Crystal & Symmetry & Functional & Magnetic moment [μB per formula unit] \\
\hline
Sn$_{11}$RuO$_{24}$ & No. 47 & DFT (r2SCAN) & 0.00 \\